{"formula": "orthorhombic KC", "sg": "Immm, no. 71", "xc": "HSE06", "unit cell volume [Å³]": 211.6, "number of formula units Z": 4, "volume per atom [Å³]": 26.45}
{"formula": "tetragonal Ti3Co5B2", "sg": "P4/mbm, no. 127", "xc": "r2SCAN", "unit cell volume [Å³]": 216.4, "number of formula units Z": 2}
{"formula": "trigonal W3SnSSe7", "sg": "P3m1, no. 156", "xc": "PBE+D3(BJ)", "unit cell volume [Å³]": 247.1, "number of atoms in the cell": 12}
{"formula": "Ca8PdPt5", "sg": "I-4", "xc": "r2SCAN", "unit cell volume (Z = 2) [Å³]": 666.4}
{"formula": "rhombohedral Nb2W5", "sg": "R-3m, no. 166", "xc": "r2SCAN+SOC", "unit cell volume (hexagonal axes) [Å³]": 344.2, "number of formula units Z": 3}
{"formula": "cubic CaZn3Se4", "sg": "P-43m, no. 215", "xc": "r2SCAN", "unit cell volume [Å³]": 204.9, "number of formula units Z": 1, "volume per atom [Å³]": 25.61}
{"formula": "orthorhombic TiGa2", "sg": "Cmmm, no. 65", "xc": "CHGNet 0.3.0 (machine-learned potential)", "unit cell volume [Å³]": 191.0, "number of formula units Z": 4, "volume per atom [Å³]": 15.91}
{"formula": "half-Heusler TiRuSb", "sg": "F-43m, no. 216", "xc": "LDA", "unit cell volume (Z = 4) [Å³]": 219.5}
{"formula": "Fe2(S2)(SO4)2·22H2O", "sg": "P-1", "xc": "r2SCAN+rVV10", "unit cell volume [Å³]": 690.4, "number of atoms in the cell": 80, "volume per atom [Å³]": 8.630}
{"formula": "trigonal Sn3S4Se2", "sg": "P3m1, no. 156", "xc": "PBE+D3(BJ)", "unit cell volume (Z = 1) [Å³]": 210.8, "volume per atom [Å³]": 23.42}
{"formula": "La2LuScO6", "sg": "P-6m2", "xc": "PBEsol", "unit cell volume (10 atoms) [Å³]": 189.5, "volume per atom [Å³]": 18.95}
{"formula": "HgTe", "sg": "F-43m", "xc": "r2SCAN", "unit cell volume [Å³]": 284.7, "number of formula units Z": 4}
{"formula": "MnP-type PdGe", "xc": "LDA", "unit cell volume (8 atoms) [Å³]": 123.4}
{"formula": "monoclinic Y3NiZn2", "sg": "P2/m, no. 10", "xc": "MACE-MPA-0 (machine-learned potential)", "unit cell volume [Å³]": 129.8, "number of formula units Z": 1}
{"formula": "hexagonal PmCuSi", "sg": "P63/mmc, no. 194", "xc": "r2SCAN", "unit cell volume [Å³]": 119.3, "number of atoms in the cell": 6, "volume per atom [Å³]": 19.89}
{"formula": "MnTe", "sg": "F-43m", "xc": "LDA", "remark": "not the ground state", "unit cell volume [Å³]": 220.4, "number of atoms in the cell": 8}